Calculated properties

| Crystal | Symmetry | Method | Result |
|---|---|---|---|
| ye'elimite (Ca4Al6O12(SO4)) | I-43m | DFT (r2SCAN) | mean atoms-in-molecules (AIM) basin volume for Ca 13.2 Å3; mean atoms-in-molecules (AIM) basin volume for Al 3.5 Å3; mean atoms-in-molecules (AIM) basin volume for S 3.3 Å3; mean atoms-in-molecules (AIM) basin volume for O 18.6 Å3 |
| SrAu4GaAl8 | P4mm | DFT (r2SCAN) | mean atoms-in-molecules (AIM) basin volume for Sr 18.5 Å3; mean atoms-in-molecules (AIM) basin volume for Au 37.4 Å3; mean atoms-in-molecules (AIM) basin volume for Ga 27.6 Å3; mean atoms-in-molecules (AIM) basin volume for Al 8.9 Å3 |
| Nb2Ru5SnB2 | P4/mbm | DFT (r2SCAN) | mean atoms-in-molecules (AIM) basin volume for Nb 13.2 Å3; mean atoms-in-molecules (AIM) basin volume for Ru 15.7 Å3; mean atoms-in-molecules (AIM) basin volume for Sn 14.7 Å3; mean atoms-in-molecules (AIM) basin volume for B 7.2 Å3 |
| K2AgCoF6 | Immm | r2SCAN+U | mean atoms-in-molecules (AIM) basin volume for K 20.1 Å3; mean atoms-in-molecules (AIM) basin volume for Ag 17.3 Å3; mean atoms-in-molecules (AIM) basin volume for Co 7.2 Å3; mean atoms-in-molecules (AIM) basin volume for F 14.8 Å3 |
| Ca3Cu2Zn2Bi4 | P-3m1 | r2SCAN+rVV10 | mean atoms-in-molecules (AIM) basin volume for Ca 15.0 Å3; mean atoms-in-molecules (AIM) basin volume for Cu 19.8 Å3; mean atoms-in-molecules (AIM) basin volume for Zn 18.8 Å3; mean atoms-in-molecules (AIM) basin volume for Bi 39.5 Å3 |
| La2Cu3Ge5 | Ibam | DFT (r2SCAN) | mean atoms-in-molecules (AIM) basin volume for La 21.7 Å3; mean atoms-in-molecules (AIM) basin volume for Cu 14.9 Å3; mean atoms-in-molecules (AIM) basin volume for Ge 19.9 Å3 |
| K2Pa2O5F2 | I4/mmm | DFT (r2SCAN) | mean atoms-in-molecules (AIM) basin volume for K 19.7 Å3; mean atoms-in-molecules (AIM) basin volume for Pa 16.5 Å3; mean atoms-in-molecules (AIM) basin volume for O 17.6 Å3; mean atoms-in-molecules (AIM) basin volume for F 17.8 Å3 |
| CeCd2 | P6/mmm | DFT (r2SCAN) | mean atoms-in-molecules (AIM) basin volume for Ce 24.0 Å3; mean atoms-in-molecules (AIM) basin volume for Cd 26.3 Å3 |
| YScNi4 | F-43m | DFT (r2SCAN) | mean atoms-in-molecules (AIM) basin volume for Y 14.1 Å3; mean atoms-in-molecules (AIM) basin volume for Sc 11.1 Å3; mean atoms-in-molecules (AIM) basin volume for Ni 15.0 Å3 |
| In14Sn5S26 | Cm | DFT (r2SCAN) | mean atoms-in-molecules (AIM) basin volume for In 15.7 Å3; mean atoms-in-molecules (AIM) basin volume for Sn 22.5 Å3; mean atoms-in-molecules (AIM) basin volume for S 26.7 Å3 |
| RbLa2AuS4 | Cmcm | r2SCAN+rVV10 | mean atoms-in-molecules (AIM) basin volume for Rb 26.7 Å3; mean atoms-in-molecules (AIM) basin volume for La 21.1 Å3; mean atoms-in-molecules (AIM) basin volume for Au 23.5 Å3; mean atoms-in-molecules (AIM) basin volume for S 30.7 Å3 |
| Heusler ErPd2Sn | - | DFT (r2SCAN) | mean atoms-in-molecules (AIM) basin volume for Er 14.4 Å3; mean atoms-in-molecules (AIM) basin volume for Pd 20.1 Å3; mean atoms-in-molecules (AIM) basin volume for Sn 20.6 Å3 |
| ZrCuAs2 | P4/nmm | DFT (r2SCAN) | mean atoms-in-molecules (AIM) basin volume for Zr 14.1 Å3; mean atoms-in-molecules (AIM) basin volume for Cu 12.6 Å3; mean atoms-in-molecules (AIM) basin volume for As 20.6 Å3 |
| Na2ZnSbH | P21/m | DFT (r2SCAN) | mean atoms-in-molecules (AIM) basin volume for Na 10.7 Å3; mean atoms-in-molecules (AIM) basin volume for Zn 20.9 Å3; mean atoms-in-molecules (AIM) basin volume for Sb 52.4 Å3; mean atoms-in-molecules (AIM) basin volume for H 16.2 Å3 |
| Li3LuS3 | R-3 | DFT (r2SCAN) | mean atoms-in-molecules (AIM) basin volume for Li 3.6 Å3; mean atoms-in-molecules (AIM) basin volume for Lu 13.8 Å3; mean atoms-in-molecules (AIM) basin volume for S 35.1 Å3 |
| CoNiCuGe2 | Pmma | DFT (r2SCAN) | mean atoms-in-molecules (AIM) basin volume for Co 11.1 Å3; mean atoms-in-molecules (AIM) basin volume for Ni 10.9 Å3; mean atoms-in-molecules (AIM) basin volume for Cu 11.7 Å3; mean atoms-in-molecules (AIM) basin volume for Ge 14.9 Å3 |
| (NH4)2Ni(SO4)2·6H2O | P21/c | r2SCAN+U+rVV10 | mean atoms-in-molecules (AIM) basin volume for N 15.8 Å3; mean atoms-in-molecules (AIM) basin volume for H 2.0 Å3; mean atoms-in-molecules (AIM) basin volume for Ni 8.9 Å3; mean atoms-in-molecules (AIM) basin volume for S 3.6 Å3; mean atoms-in-molecules (AIM) basin volume for O 16.8 Å3 |
| TaNbSn | I4mm | DFT (r2SCAN) | mean atoms-in-molecules (AIM) basin volume for Ta 18.5 Å3; mean atoms-in-molecules (AIM) basin volume for Nb 17.2 Å3; mean atoms-in-molecules (AIM) basin volume for Sn 21.4 Å3 |
| Zr2Ge | I4/mmm | DFT (r2SCAN) | mean atoms-in-molecules (AIM) basin volume for Zr 17.1 Å3; mean atoms-in-molecules (AIM) basin volume for Ge 25.8 Å3 |
| C6H3N2SBr | P-1 | r2SCAN+rVV10 | mean atoms-in-molecules (AIM) basin volume for C 9.6 Å3; mean atoms-in-molecules (AIM) basin volume for H 6.3 Å3; mean atoms-in-molecules (AIM) basin volume for N 16.2 Å3; mean atoms-in-molecules (AIM) basin volume for S 19.8 Å3; mean atoms-in-molecules (AIM) basin volume for Br 35.1 Å3 |
| Zr8N7 | C2/m | DFT (r2SCAN) | mean atoms-in-molecules (AIM) basin volume for Zr 13.1 Å3; mean atoms-in-molecules (AIM) basin volume for N 12.6 Å3 |
| TiMoAuAl | Pmmm | DFT (r2SCAN) | mean atoms-in-molecules (AIM) basin volume for Ti 9.8 Å3; mean atoms-in-molecules (AIM) basin volume for Mo 19.1 Å3; mean atoms-in-molecules (AIM) basin volume for Au 24.2 Å3; mean atoms-in-molecules (AIM) basin volume for Al 9.2 Å3 |
| SrCaLaBiO6 | P-4n2 | DFT (r2SCAN) | mean atoms-in-molecules (AIM) basin volume for Sr 17.7 Å3; mean atoms-in-molecules (AIM) basin volume for Ca 10.7 Å3; mean atoms-in-molecules (AIM) basin volume for La 19.9 Å3; mean atoms-in-molecules (AIM) basin volume for Bi 11.8 Å3; mean atoms-in-molecules (AIM) basin volume for O 14.7 Å3 |
| Mn4(PO4)3 | P-1 | r2SCAN+U | mean atoms-in-molecules (AIM) basin volume for Mn 10.8 Å3; mean atoms-in-molecules (AIM) basin volume for P 2.8 Å3; mean atoms-in-molecules (AIM) basin volume for O 15.6 Å3 |
| Ti2TaCo | P4/mmm | DFT (r2SCAN) | mean atoms-in-molecules (AIM) basin volume for Ti 10.8 Å3; mean atoms-in-molecules (AIM) basin volume for Ta 22.7 Å3; mean atoms-in-molecules (AIM) basin volume for Co 17.4 Å3 |
| Zr2Ni2Si | C2/c | DFT (r2SCAN) | mean atoms-in-molecules (AIM) basin volume for Zr 14.3 Å3; mean atoms-in-molecules (AIM) basin volume for Ni 15.6 Å3; mean atoms-in-molecules (AIM) basin volume for Si 17.0 Å3 |
| Ni7SbAs2 | I4/mmm | DFT (r2SCAN) | mean atoms-in-molecules (AIM) basin volume for Ni 11.7 Å3; mean atoms-in-molecules (AIM) basin volume for Sb 16.9 Å3; mean atoms-in-molecules (AIM) basin volume for As 15.2 Å3 |
| UIBrF | R3m | r2SCAN+rVV10 | mean atoms-in-molecules (AIM) basin volume for U 20.6 Å3; mean atoms-in-molecules (AIM) basin volume for I 44.4 Å3; mean atoms-in-molecules (AIM) basin volume for Br 36.6 Å3; mean atoms-in-molecules (AIM) basin volume for F 11.7 Å3 |
| CaNiAl4 | Pmma | DFT (r2SCAN) | mean atoms-in-molecules (AIM) basin volume for Ca 13.9 Å3; mean atoms-in-molecules (AIM) basin volume for Ni 30.7 Å3; mean atoms-in-molecules (AIM) basin volume for Al 15.0 Å3 |
| Cu6Zn3Sn3Se4S8 | Cm | DFT (r2SCAN) | mean atoms-in-molecules (AIM) basin volume for Cu 14.3 Å3; mean atoms-in-molecules (AIM) basin volume for Zn 13.8 Å3; mean atoms-in-molecules (AIM) basin volume for Sn 19.6 Å3; mean atoms-in-molecules (AIM) basin volume for Se 28.5 Å3; mean atoms-in-molecules (AIM) basin volume for S 25.0 Å3 |
| LaSbO4 | I41/a | DFT (r2SCAN) | mean atoms-in-molecules (AIM) basin volume for La 17.6 Å3; mean atoms-in-molecules (AIM) basin volume for Sb 11.0 Å3; mean atoms-in-molecules (AIM) basin volume for O 14.4 Å3 |
| Zn2MnS3 | Cc | DFT (r2SCAN) | mean atoms-in-molecules (AIM) basin volume for Zn 13.2 Å3; mean atoms-in-molecules (AIM) basin volume for Mn 13.9 Å3; mean atoms-in-molecules (AIM) basin volume for S 27.0 Å3 |